Simulation summary

r²SCAN predicts that Co3Ir [#139] has a calculated band gap with spin-orbit coupling of 0.00 eV.

r²SCAN predicts that ordered Ta2.5Nb0.5C2 [#12] has a calculated band gap with spin-orbit coupling of 0.00 eV.

r²SCAN predicts that Hf4Rh5In [#123] has a calculated band gap with spin-orbit coupling of 0.00 eV.

HSEsol gives Ag16PbMg7Ge8Se32 [#1] a calculated band gap with spin-orbit coupling of 1.43 eV.

r²SCAN gives Au3Bi [#59] a calculated band gap with spin-orbit coupling of 0.00 eV.

In experiments on IrSe2 (orthorhombic, Pnma), the optical gap is 1.0 eV (polycrystal, p-type, approximate value). r²SCAN gives IrSe2 [#62] a calculated band gap with spin-orbit coupling of 0.00 eV.

r²SCAN gives ordered V3W0.75Mo0.25 [#123] a calculated band gap with spin-orbit coupling of 0.00 eV.

r2SCAN+rVV10 gives AuGaTe3 [#2] a calculated band gap with spin-orbit coupling of 0.00 eV.

HSEsol gives Pb2PtHfSn2O12 [P2/c] a calculated band gap with spin-orbit coupling of 1.79 eV, a density of 9.38 g/cm³ and an energy above competing phases of 55 meV/atom.

HSE06 gives HgGeTe [#156] a calculated band gap with spin-orbit coupling of 0.00 eV.

r²SCAN gives Ag4Te2S [#12] a calculated band gap with spin-orbit coupling of 0.00 eV.

r²SCAN gives Sc6Sn5 [#72] a calculated band gap with spin-orbit coupling of 0.00 eV.

r2SCAN+rVV10 gives Ba2PdAg3Sb4 [#115] a calculated band gap with spin-orbit coupling of 0.00 eV.

r²SCAN predicts that SrCmIO6 [#163] has a calculated band gap with spin-orbit coupling of 1.81 eV.

HSE06 gives Ca2RhIrN2 [#47] a calculated band gap with spin-orbit coupling of 0.00 eV.

r2SCAN+rVV10 gives CsUIrS3 [Cmcm] a calculated band gap with spin-orbit coupling of 0.00 eV.